Calculated properties

Ga2LaYZn2 in P3m1, No. 156 was studied in r²SCAN, where its states at the Fermi level per eV per atom of its element (La 5d) equals 0.26, its states at the Fermi level per eV per atom of its element (La 4f) equals 0.020, its states at the Fermi level per eV per atom of its element (Y 4d) equals 0.27, its states at the Fermi level per eV per atom of its element (Zn 3d) equals 0.007, its states at the Fermi level per eV per atom of its element (Ga 4s) equals 0.003 and its states at the Fermi level per eV per atom of its element (Ga 4p) equals 0.11.

CaCuF5 in P21/c was studied in r²SCAN, where its quadrupole coupling size (Cu) equals 37.3 MHz and its highest NQR line (Cu) equals 18.6 MHz.

Within r2SCAN+rVV10, ordered CsSnI$_{0.5}$Cl$_{2.5}$ in Amm2, orthorhombic is found to have a formation energy of -1.58 eV per atom.

Within PET-MAD-S 1.6 (machine-learned potential), In$_4$CSeS in Imma, orthorhombic is found to have a shear modulus (Hill average) of 20.56 GPa, a Young's modulus (Hill average) of 54.14 GPa, a Poisson's ratio (Hill average) of 0.317, a longitudinal speed of sound in a polycrystal of 3.640 km/s, a transverse speed of sound in a polycrystal of 1.885 km/s and an elastic Debye temperature of 218.2 K.

Within r2SCAN+D3(BJ), Bi$_2$OS$_2$ in P4/nmm, tetragonal (-1.5% equibiaxial strain in (110)) is found to have a lowest optical phonon at the zone centre (negative if imaginary) of 25.72 cm⁻¹.

Within r²SCAN, Ni$_4$AlGe in Pmc2$_1$, orthorhombic is found to have a volume of 11.3 Å³ per atom.

Within r²SCAN, Co$_2$Si$_3$P in P-4m2, tetragonal is found to have a mean Bader basin volume (Co) of 12.2 Å³, a mean Bader basin volume (Si) of 11.7 Å³ and a mean Bader basin volume (P) of 14.8 Å³.

Within r²SCAN, LaYAu$_2$Si$_2$ in P-3m1, trigonal is found to have a reflectance (450 nm) of 36 %, a reflectance (550 nm) of 42 %, a reflectance (633 nm) of 53 % and a reflectance (650 nm) of 54 %.

Within PBEsol, NaP$_3$O$_8$ in C2/m, monoclinic is found to have a volume of 11.3 Å³ per atom.

Br8CsTl2W in P2/m, No. 10 was studied in r2SCAN+U+rVV10, where its volume equals 33.9 Å³ per atom.

Within r²SCAN, FeCoB in Fmmm, orthorhombic is found to have a formation energy of -0.21 eV per atom.

Ta5Nb4Ir in P4/mmm was studied in r²SCAN, where its interband ε2 (3 eV) equals 15 and its interband ε2 (5 eV) equals 18.

SrCaPd2Al4Si2 in C2 was studied in r²SCAN, where its volume equals 19.1 Å³ per atom.

AlInTe2 in I222 was studied in optB86b-vdW (remark: doubtful: it includes the strain energy of another functional's geometry), where its energy of mixing from InTe and AlTe in the I4/mcm structure equals 9.965 meV/atom.

Within r²SCAN, Ba$_3$Si$_2$B$_6$O$_{16}$ in P-1, triclinic is found to have a shear modulus of 51 GPa and a Young's modulus of 127 GPa.

a NdPO$_4$(010)/P(010) junction was studied in r2SCAN+rVV10, where its work of separation equals 0.343 J/m², its shortest distance across equals 3.01 Å and its interface dipole equals 0.197 eV.